Simulation summary

TaAgCa2O6 (space group #11) by DFT (r2SCAN) → K/μ 2.22, longitudinal acoustic velocity 5.54 km/s, shear-wave speed c_s 2.94 km/s, average speed of sound 3.28 km/s, θ_D 417 K, amorphous limit of the lattice thermal conductivity 1.2 W m⁻¹ K⁻¹
GaMn5 (space group #65) by DFT (r2SCAN) (remark: metallic, and in good metals electrons carry most of the heat) → K/μ 1.52, longitudinal acoustic velocity 4.89 km/s, shear-wave speed c_s 2.89 km/s, average speed of sound 3.21 km/s, θ_D 390 K, amorphous limit of the lattice thermal conductivity 0.99 W m⁻¹ K⁻¹
AlCrV (space group #107) by DFT (r2SCAN) → K/μ 1.16, longitudinal acoustic velocity 7.09 km/s, shear-wave speed c_s 4.49 km/s, average speed of sound 4.93 km/s, θ_D 610 K, amorphous limit of the lattice thermal conductivity 1.5 W m⁻¹ K⁻¹
Ca2SrTe3 (space group #164) by r2SCAN+rVV10 → K/μ 1.55, longitudinal acoustic velocity 4.05 km/s, shear-wave speed c_s 2.38 km/s, average speed of sound 2.64 km/s, θ_D 244 K, amorphous limit of the lattice thermal conductivity 0.47 W m⁻¹ K⁻¹
SnAu3La2 (space group #25) by DFT (r2SCAN) (remark: metallic, and in good metals electrons carry most of the heat) → K/μ 2.79, longitudinal acoustic velocity 3.26 km/s, shear-wave speed c_s 1.61 km/s, average speed of sound 1.81 km/s, θ_D 183 K, amorphous limit of the lattice thermal conductivity 0.42 W m⁻¹ K⁻¹
Ir6RhFe2 (space group #2) by DFT (r2SCAN) (remark: metallic, and in good metals electrons carry most of the heat) → K/μ 2.01, longitudinal acoustic velocity 5.23 km/s, shear-wave speed c_s 2.86 km/s, average speed of sound 3.19 km/s, θ_D 396 K, amorphous limit of the lattice thermal conductivity 1.1 W m⁻¹ K⁻¹
Al2Ba3Sb4 (space group #62) by r2SCAN+rVV10 → K/μ 1.78, longitudinal acoustic velocity 3.36 km/s, shear-wave speed c_s 1.91 km/s, average speed of sound 2.12 km/s, θ_D 194 K, amorphous limit of the lattice thermal conductivity 0.38 W m⁻¹ K⁻¹
cotunnite-type BaBrCl by r2SCAN+rVV10 → K/μ 2.99, longitudinal acoustic velocity 2.69 km/s, shear-wave speed c_s 1.29 km/s, average speed of sound 1.45 km/s, θ_D 136 K, amorphous limit of the lattice thermal conductivity 0.29 W m⁻¹ K⁻¹
Zn2Ni9Sb (space group #123) by DFT (r2SCAN) (remark: metallic, and in good metals electrons carry most of the heat) → K/μ 2.35, longitudinal acoustic velocity 5.64 km/s, shear-wave speed c_s 2.94 km/s, average speed of sound 3.29 km/s, θ_D 433 K, amorphous limit of the lattice thermal conductivity 1.3 W m⁻¹ K⁻¹
Cr2Ni5Rh2 (space group C2/m) by DFT (r2SCAN) (remark: metallic, and in good metals electrons carry most of the heat) → K/μ 1.97, longitudinal acoustic velocity 5.94 km/s, shear-wave speed c_s 3.27 km/s, average speed of sound 3.64 km/s, θ_D 477 K, amorphous limit of the lattice thermal conductivity 1.3 W m⁻¹ K⁻¹
CrPd9Al2 (space group P4/mmm) by DFT (r2SCAN) (remark: metallic, and in good metals electrons carry most of the heat) → K/μ 3.15, longitudinal acoustic velocity 4.99 km/s, shear-wave speed c_s 2.35 km/s, average speed of sound 2.65 km/s, θ_D 323 K, amorphous limit of the lattice thermal conductivity 0.90 W m⁻¹ K⁻¹
GaRu5Mg2P2 (space group #127) by DFT (r2SCAN) (remark: metallic, and in good metals electrons carry most of the heat) → K/μ 2.01, longitudinal acoustic velocity 6.29 km/s, shear-wave speed c_s 3.44 km/s, average speed of sound 3.83 km/s, θ_D 471 K, amorphous limit of the lattice thermal conductivity 1.2 W m⁻¹ K⁻¹
Al5Gd3O12 (space group #230) by DFT (r2SCAN) → K/μ 1.70, longitudinal acoustic velocity 7.43 km/s, shear-wave speed c_s 4.26 km/s, average speed of sound 4.74 km/s, θ_D 632 K, amorphous limit of the lattice thermal conductivity 1.8 W m⁻¹ K⁻¹
Cs2LiMnO4 (space group Cmc21) by r2SCAN+U → K/μ 2.62, longitudinal acoustic velocity 3.38 km/s, shear-wave speed c_s 1.70 km/s, average speed of sound 1.90 km/s, θ_D 214 K, amorphous limit of the lattice thermal conductivity 0.54 W m⁻¹ K⁻¹
TiCrCa2O6 (space group #14) by r2SCAN+U → K/μ 1.74, longitudinal acoustic velocity 8.98 km/s, shear-wave speed c_s 5.12 km/s, average speed of sound 5.69 km/s, θ_D 766 K, amorphous limit of the lattice thermal conductivity 2.2 W m⁻¹ K⁻¹
Rb2Sn2O3 (space group R-3m) by DFT (r2SCAN) → K/μ 1.31, longitudinal acoustic velocity 3.59 km/s, shear-wave speed c_s 2.21 km/s, average speed of sound 2.44 km/s, θ_D 254 K, amorphous limit of the lattice thermal conductivity 0.55 W m⁻¹ K⁻¹